DFT results

[r2SCAN+U] TcMnBa2O6 (space group Pmn21, orthorhombic): total magnetic moment per formula unit = 0.00 μB
[GGA-PBEsol] InRh2Pu2 (space group P4/mbm, tetragonal): magnetic moment per formula unit = 9.79 μB
[r2SCAN-L] Ru3Ga (space group Fm-3m) (remark: another spin order may be lower): total spin moment per formula unit = 1.80 μB
[r2SCAN meta-GGA] zinc blende BeO: net magnetic moment = 0.00 μB per formula unit
[r2SCAN meta-GGA] Ag5Cr (space group C2/m, monoclinic): total magnetic moment = 0.00 μB per formula unit
[r2SCAN+U] Fe2KF6 (space group Imma, orthorhombic): total spin moment = 0.00 μB per formula unit
[r2SCAN+rVV10] InRbO2 (space group R-3m, rhombohedral): net magnetic moment = 0.00 μB per formula unit
[r2SCAN meta-GGA] Ag3Ge5As2P4 (space group I-42m, tetragonal): net moment per formula unit = 0.00 μB
[r2SCAN+U+rVV10] V2MgO5 (space group Cmcm, orthorhombic): magnetic moment per formula unit = 0.00 μB
[r2SCAN meta-GGA] Ti2Rb2O5 (space group C2/m, monoclinic): magnetic moment = 0.00 μB per formula unit
[revPBE] Ag3Co (space group Cmmm, orthorhombic) (remark: another spin order may be lower): total spin moment = 1.70 μB/formula unit
[r2SCAN meta-GGA] CuSiP2 (space group I-42d, tetragonal): magnetic moment = 0.00 μB per formula unit
[GGA-PBE] BaI2 (space group I41/amd, tetragonal): magnetic moment per formula unit = 0.00 μB
[GGA-PBEsol] Fe5SbAs3 (space group Imm2, orthorhombic) (remark: another spin order may be lower): net magnetic moment = 6.95 μB/formula unit
[r2SCAN+rVV10] Zr3AlN (space group Cmcm): magnetic moment = 0.00 μB per formula unit
[TM] Ga2FeTe4 (space group P-42m, tetragonal) (remark: not the ground state): magnetic moment per formula unit = 3.98 μB